Calculated properties

Compound  Space group  Theory  Result
Ti5FeCo6  Immm  r2SCAN  saturation magnetization 0.68 T; electron spin polarisation at ε_F 58 %
K3Y2PuSe6  C2/m, No. 12  r2SCAN+rVV10  saturation magnetization 0.17 T
PdPt3Ag2  P-3m1, No. 164  r2SCAN  saturation magnetization 0.077 T; electron spin polarisation at ε_F -32 %
Y3N2  R-3m, No. 166  r2SCAN+rVV10  saturation magnetization 0.022 T
orthorhombic CoTe2  Pnnm, No. 58  r2SCAN  saturation magnetization 0.17 T; electron spin polarisation at ε_F 100 %
MnAuZn6  P4/mmm, No. 123  r2SCAN  saturation magnetization 0.36 T; electron spin polarisation at ε_F -22 %
RbNaCe2S4  Imma, No. 74  r2SCAN+rVV10  saturation magnetization 0.11 T
Cu2V6O15  P-1, No. 2  r2SCAN  saturation magnetization 0.027 T; electron spin polarisation at ε_F 17 %
Sc6Ni2Ru  Immm, No. 71  r2SCAN  saturation magnetization 0.040 T; electron spin polarisation at ε_F -5 %
Fe3Pd4Cu  I4/mmm  r2SCAN  saturation magnetization 1.19 T; electron spin polarisation at ε_F -62 %
Zr4Fe2In5  P2/m, No. 10  r2SCAN  saturation magnetization 0.094 T; electron spin polarisation at ε_F 17 %
Ce2PuO6  P-3m1, No. 164  r2SCAN  saturation magnetization 0.39 T
Hf4Co3Ir  R-3m, No. 166  r2SCAN  saturation magnetization 0.34 T; electron spin polarisation at ε_F 62 %
LiPd6Pt  Fm-3m  r2SCAN  saturation magnetization 0.11 T; electron spin polarisation at ε_F -5 %
PbPuCl6  R-3, No. 148  r2SCAN+U  saturation magnetization 0.19 T
EuNbO4  I4_1/a, No. 88  r2SCAN  saturation magnetization 0.91 T
Co3Ga2  P4/mmm, No. 123  r2SCAN  saturation magnetization 0.49 T; electron spin polarisation at ε_F -30 %
Cs2CoTeO6  C2/m, No. 12  r2SCAN+U  saturation magnetization 0.063 T
Y3Fe2CoNi6  R-3m, No. 166  r2SCAN  saturation magnetization 0.51 T
Mg30NiCrO32  P4/mmm, No. 123  r2SCAN+U  saturation magnetization 0.12 T
YFeRuB2  I-4m2, No. 119  r2SCAN  saturation magnetization 0.37 T; electron spin polarisation at ε_F -27 %
CsPu3O9  P-1  r2SCAN+U  saturation magnetization 0.36 T
Fe3Pt13  Amm2  r2SCAN  saturation magnetization 0.74 T; electron spin polarisation at ε_F -31 %
TiCrFe  Amm2  r2SCAN  saturation magnetization 0.42 T; electron spin polarisation at ε_F 24 %
K2AgU3Se8  Cm, No. 8  r2SCAN+rVV10  saturation magnetization 0.13 T; electron spin polarisation at ε_F 100 %
HfFe4B  P6/mmm, No. 191  r2SCAN  saturation magnetization 1.28 T; electron spin polarisation at ε_F -17 %
Na3CrV2S6  C2/m, No. 12  r2SCAN  saturation magnetization 0.38 T
CrFe2Pd9  P4/mmm, No. 123  r2SCAN  saturation magnetization 0.37 T; electron spin polarisation at ε_F -58 %
Ni7Au2  P-31m, No. 162  r2SCAN  saturation magnetization 0.54 T; electron spin polarisation at ε_F -76 %
Ce4ThN5H4  I-4, No. 82  r2SCAN  saturation magnetization 0.057 T
Ba7Al(BO3)6  R-3  r2SCAN  saturation magnetization 0.025 T; electron spin polarisation at ε_F -98 %
Rb2CoBeH6  P-3m1  r2SCAN  saturation magnetization 0.092 T; electron spin polarisation at ε_F 100 %